| formula | space group | system | theory | result | observed |
|---|---|---|---|---|---|
| Bi2Ti2O7 | Ima2 | - | r2SCAN shifted to the HSE06 gap | refractive index at long wavelengths 2.41; electronic permittivity 5.80; refractive index at 589 nm 2.52; birefringence at long wavelengths 0.019; birefringence at 589 nm 0.024; Abbe number 17 | - |
| tetragonal Rh2IrO6 | P4_2/mnm | - | r2SCAN | plasma frequency 2.53 eV; rms Fermi velocity 2.43 ×10⁵ m/s; resistivity times mean free path 20.1 ×10⁻¹⁶ Ω m²; lowest plasma frequency 1.75 eV; highest plasma frequency 2.84 eV; resistivity times mean free path along best axis 16.5 ×10⁻¹⁶ Ω m² | - |
| monoclinic Ca2CuRuO6 | C2 | - | r2SCAN | Curie temperature 201 K; magnon bandwidth 125 meV | - |
| monoclinic LaHo3S6 | P2_1/m | - | HSE06 | electronic permittivity 5.97; refractive index 2.44; birefringence 0.038; reflectance below the gap 0.176; electronic polarisability 35.3 Å³ per formula unit | - |
| trigonal BaLaZn2Sn2 | P-3m1 | - | HSE06 | lowest optical phonon at the zone centre (negative if imaginary) 66.12 cm⁻¹ | - |
| monoclinic ordered ZnSnSb0.5P1.5 | C2 | - | GW (G0W0 from r2SCAN) | calculated band gap 1.07 eV | - |
| tetragonal Al2GeTe | I-42d | T = 300 K | r2SCAN+rVV10 | lattice thermal conductivity 23 W/(m K); isotopically pure lattice thermal conductivity 25 W/(m K); lattice thermal conductivity in 100 nm grains 7.7 W/(m K); lattice thermal diffusivity 16 mm²/s; isochoric heat capacity 1.42 MJ/(m³ K); heat capacity weighted anharmonic linewidth percent of frequency 0.72 | - |
| orthorhombic Hf3Co2V2Si5 | Pmm2 | - | PBEsol | volume 16.0 Å³/atom | - |
| AgInTeSe | I212121 | (110) surface, ending in AgInSe2 over AgInTe2, from the bulk band edges | r2SCAN+rVV10 | surface electron affinity 5.00 eV | - |
| monoclinic CaFeF5 | P2_1/c | - | r2SCAN+U | energy above hull 15 meV/atom; density 3.19 g/cm³ | density 3.22 g/cm³ |
| Rb2PtS2 | Immm | at 600 K | r2SCAN+rVV10 | lattice thermal conductivity (a) 3.6 W/(m K); lattice thermal conductivity (b) 0.98 W/(m K); lattice thermal conductivity (c) 1.0 W/(m K) | - |
| tetragonal Pt12Ag3Sn | P4/mmm | - | MACE-MPA-0 (machine-learned potential) | shear modulus (Hill average) 52.81 GPa; Young's modulus (Hill average) 144.6 GPa; elastic constant C11 230.8 GPa; elastic constant C12 158.5 GPa; elastic constant C13 163.2 GPa; elastic constant C33 229.1 GPa | - |